Computed values

Cs₂Zr(IO₃)₆ (space group R3̄) by DFT (r2SCAN) -> elastic tensor component C11 58.9 GPa, elastic tensor component C12 14.8 GPa, elastic tensor component C13 6.5 GPa, elastic tensor component C33 48.0 GPa, elastic tensor component C44 17.9 GPa, elastic tensor component C14 -4.2 GPa
tetrataenite (NiFe), +2.4% shear strain between [001] and [100] by DFT (r2SCAN) -> lowest ω_opt(Γ) (< 0 if imaginary) 210.8 cm⁻¹
Na₄LiF₅ (space group P3m1) by r2SCAN+U -> mass per unit volume 2.69 g/cm3
Sc6Cu2Al (space group Immm) by DFT (r2SCAN) -> occupation n_3d per Sc atom 1.8, barycentre of the filled part of the Sc 3d band referenced to the Fermi energy -1.30 eV, occupation n_3d per Cu atom 9.6, barycentre of the filled part of the Cu 3d band referenced to the Fermi energy -3.69 eV, occupation n_3p per Al atom 2.9, barycentre of the filled part of the Al 3p band referenced to the Fermi energy -1.99 eV
CdHg5S5Se (space group P3m1) by hybrid DFT (HSE06) -> computed lowest direct bandgap 0.384 eV, directional harmonic mean hole mass ⟨1/mh*⟩⁻¹ 0.185 m0
SrV₂O(PO₄)₂ (space group Pnma) by r2SCAN+U -> average self-force constant of Sr 125 N/m, average self-force constant of V 314 N/m, average self-force constant of P 1020 N/m, average self-force constant of O 334 N/m
In₂HfO₅ (space group P2₁/c) by DFT (r2SCAN) -> average volume per atom 12 Å³/atom
GaAl₂N₃(101) slab (space group Cm) by DFT (r2SCAN) -> surface semi-local DFT electron affinity (EA) 2.22 eV, surface semilocal IP 6.13 eV
stannite CuMn₂InSe₄, -0.5% uniaxial strain along [110] by DFT (PBEsol) -> average volume per atom 23 Å³/atom
CsH₂ICl₈ (space group P1̄) by hybrid DFT (HSE06) -> computed direct band gap 3.04 eV, bandgap calculated with spin–orbit coupling (SOC) 2.77 eV, computed direct gap Eg,dir with spin-orbit coupling included 2.77 eV
MnTi₂Se₂S₂ (space group C2/m) by DFT (r2SCAN) -> logarithmic volume derivative of the magnetic moment 0.63, bulk modulus under hydrostatic loading 62.8 GPa
Hf₃Ta₂Se₁₀ (space group C2/m), sheet, 1 layer by optB88-vdW -> D(E) averaged from about 0.2 eV below to about 0.2 eV above EF 0.354 states/eV per atom
K₆BaO₄ (space group P6₃mc) by DFT (r2SCAN) -> formation energy relative to the convex hull 32 meV atom⁻¹, cohesive energy of the solid 3.11 eV per atom, mass per unit volume 3.00 g/cm3
BeCu₂PbTe₄ (space group I4̄) by DFT (r2SCAN) -> mass per unit volume 6.361 g/cm3, mean nearest-neighbour (NN) spacing 2.556 angstrom, a 6.060 angstrom, cell parameter along the c axis 12.14 angstrom, average nearest-neighbor distance at the 4-coordinate Pb site 2.914 angstrom
BaAg₂GaGe(100) slab (space group P4/nmm), 6.8 Å film by DFT (r2SCAN) -> WF 3.3 eV
GaVO4 (space group C2/m), V vacancy by r2SCAN with HSE06 band edges -> no. of unpaired electrons for defect charge +3 0.00, no. of unpaired electrons for defect charge +2 1, no. of unpaired electrons for defect charge +1 0.00, no. of unpaired electrons for defect charge 0 1, no. of unpaired electrons for defect charge -1 2, no. of unpaired electrons for defect charge -3 0.00
PbFe2S4 (space group I4/m) by hybrid DFT (HSE06) -> lowest ω_opt(Γ) (< 0 if imaginary) -60.99 cm⁻¹
MgScAlO₄ (space group Imma) by MACE-MPA-0 (machine-learned potential) -> lowest ω_opt(Γ) (< 0 if imaginary) 148.3 cm⁻¹
InSe(0001) [P6₃/mmc] on top of MgO(100) by r2SCAN+rVV10 with HSE06 band edges -> valence band step from MgO to InSe 0.875 eV, conduction band step from MgO to InSe -4.70 eV
LiAlF₄ (space group P2₁/c) by r2SCAN shifted to the HSE06 gap -> optical absorption edge at 1 μm⁻¹ (direct transitions only) 10.27 eV, computed absorption onset relative to the band gap 0.07 eV, optical absorption edge at 10 μm⁻¹ (direct transitions only) 11.21 eV, direct optical absorption coefficient α at λ = 589 nm 0.00 per μm, ideal PCE at 0.5 μm absorber thickness (direct transitions only) 0.0 %
SrY2F8 (space group C2/m), holes by r2SCAN+SOC (remark: The holes are so heavy that they may hop rather than move in bands, which the calculation assumes) -> thermopower at 600 K for a doping level of 1e+18 cm⁻³ 816 uV/K, thermopower at 600 K for a doping level of 1e+19 cm⁻³ 617 uV/K, thermopower at 600 K for a doping level of 1e+20 cm⁻³ 419 uV/K, thermopower at 600 K for a doping level of 1e+21 cm⁻³ 222 uV/K
FeRhPtNi (space group Pmmm) by SevenNet-0 (machine-learned potential) -> isotropic shear modulus μ (Hill approximation) 76.00 GPa, polycrystalline Young's modulus (Hill) 196.4 GPa, ν (Hill average) 0.292, longitudinal wave speed cL in a polycrystal 4.455 km/s, transverse wave speed cT in a polycrystalline solid 2.413 km/s, elastic Debye temperature θD 339.9 K
Ca₃ZnIn₃Ge₂ (space group P6̄2m) by DFT (r2SCAN) -> occupation n_3d per Zn atom 10, barycentre of the filled part of the Zn 3d band referenced to the Fermi energy -7.77 eV, occupation n_5s per In atom 1.3, barycentre of the filled part of the In 5s band referenced to the Fermi energy -5.80 eV, occupation n_5p per In atom 2.5, barycentre of the filled part of the In 5p band referenced to the Fermi energy -3.20 eV
BaCuRuO₅ (space group P4₂/mmc) by DFT (r2SCAN) -> formation enthalpy -1.5 eV per atom
YRu₂RhGa₄ (space group R3̄m) by DFT (r2SCAN) -> ε′(633 nm) 1.4, ε2 at 633 nm 21
CaPtGa₂Sn (space group Fmm2) by DFT (PBEsol) -> computed Eg 0.0 eV
ZrNi2Ga3 (space group P6/mmm) by DFT (r2SCAN) -> partial DOS of Zr 4d states at EF per eV and Zr atom 0.67, partial DOS of Ni 3d states at EF per eV and Ni atom 0.42, partial DOS of Ga 4s states at EF per eV and Ga atom 0.014, partial DOS of Ga 4p states at EF per eV and Ga atom 0.18
Ba4OCl6 (space group P63mc), holes by r2SCAN+SOC (remark: The holes are so heavy that they may hop rather than move in bands, which the calculation assumes) -> thermopower at 300 K for a doping level of 1e+18 cm⁻³ 751 uV/K, thermopower at 300 K for a doping level of 1e+19 cm⁻³ 552 uV/K, thermopower at 300 K for a doping level of 1e+20 cm⁻³ 354 uV/K, thermopower at 300 K for a doping level of 1e+21 cm⁻³ 161 uV/K
Ga₃AlP₄ (space group P4̄3m), Al_Ga center, in the growth that favours it most by r2SCAN with HSE06 band edges -> defect formation energy at mid-gap 0.00 eV
Cu4AuZn (space group P6/mmm) by DFT (r2SCAN) -> volume-normalised absorption cross-section of a small spherical particle in water over 400–700 nm 27 μm²/μm³, volume-normalised absorption cross-section of a small spherical particle in water over 700–1350 nm 1.9 μm²/μm³
Pd₄Ag₃Ga(100) slab (space group I4/mmm), 6.2 Å film by HSEsol -> D(E) averaged from about 0.2 eV below to about 0.2 eV above EF 0.209 states/eV per atom
CaLa₂MoO₆ (space group P2₁/c) by r2SCAN+U -> energy offset ΔE to the next same-spin valence band 0.00 eV